With DFT (r2SCAN), we obtain for ordered Hf0.25Zr0.75 [P6_3/mmc] an elastic constant (C11) of 164 GPa, an elastic constant (C12) of 65.2 GPa, an elastic constant (C13) of 63.6 GPa, an elastic constant (C33) of 178 GPa and an elastic constant (C44) of 40.7 GPa.

Calculations on Ti2VPt [P4/mmm] with MACE-MPA-0 (machine-learned potential) yield an elastic constant C44 of 58.97 GPa, a Poisson's ratio (Hill average) of 0.332, a longitudinal speed of sound in a polycrystal of 4.901 km/s, a transverse speed of sound in a polycrystal of 2.457 km/s and an elastic Debye temperature of 329.6 K.

With HSE06+SOC, we obtain for electrons in orthorhombic CsPbBr3 [Pnma] a Seebeck coefficient at 600 K (doping 1e+18 per cm³) of -622 μV/K, a Seebeck coefficient at 600 K (doping 1e+19 per cm³) of -424 μV/K, a Seebeck coefficient at 600 K (doping 1e+20 per cm³) of -228 μV/K and a Seebeck coefficient at 600 K (doping 1e+21 per cm³) of -62 μV/K.

With hybrid DFT (HSE06), we obtain for TiBeLaN3 [P2_1/m] a calculated band gap of 1.08 eV.